Calculated properties

4H-carborundum, substitutional germanium impurity at the silicon site adjacent to a substitutional germanium impurity at the silicon site; HSE; net spin moment (charge 0) 0 μB
c-elemental silicon, substitutional boron adjacent to substitutional platinum; HSE; net spin moment (charge +1) 0 μB; net spin moment (charge 0) 1 μB; net spin moment (charge -1) 0 μB
monoclinic zirconium(IV) oxide (P21/c), substitutional calcium impurity at the zirconium site adjacent to a substitutional yttrium impurity at the zirconium site; HSE (remark: the host may rearrange around Ca_Zr–Y_Zr(0)); net spin moment (charge 0) 1 μB
zinc-blende InP (F-43m), Zn on In's site next to Zn on In's site; HSE; net spin moment (charge -2) 0 μB
wurtzite aluminium nitride, substitutional oxygen impurity at the nitrogen site adjacent to an aluminum monovacancy; HSE; net spin moment (charge -1) 1 μB; net spin moment (charge -2) 0 μB
α-quartz silicon(IV) oxide (P3221), silicon monovacancy; HSE (remark: v_Si(-3) may not be converged); net spin moment (charge -3) 1 μB
CaF2 (calcium difluoride) (Fm-3m), substitutional lanthanum impurity at the calcium site adjacent to a substitutional lanthanum impurity at the calcium site; HSE (remark: the host may rearrange around La_Ca–La_Ca(-1)); net spin moment (charge -1) 1 μB
2H-tungsten(IV) sulfide, substitutional oxygen impurity at the sulfur site adjacent to a substitutional rhenium impurity at the tungsten site; HSE; net spin moment (charge +1) 0 μB; net spin moment (charge 0) 1 μB
beta-gallium sesquioxide, substitutional aluminum impurity at the gallium site adjacent to an oxygen monovacancy; HSE (remark: Al_Ga–v_O(+2) has rearranged away from the named sites); net spin moment (charge +2) 0 μB
2H-moly disulfide (P63/mmc), substitutional oxygen impurity at the sulfur site adjacent to a sulfur monovacancy; HSE; net spin moment (charge 0) 0 μB; net spin moment (charge -1) 1 μB
anatase TiO2 (I41/amd), Mg on Ti's site next to a vacancy of O; HSE (remark: Mg_Ti–v_O(+2) is lower with its parts further apart; the host may rearrange around Mg_Ti–v_O(+2)); net spin moment (charge +2) 0 μB
α-tin(II) oxide, oxygen–tin divacancy; HSE; net spin moment (charge 0) 0 μB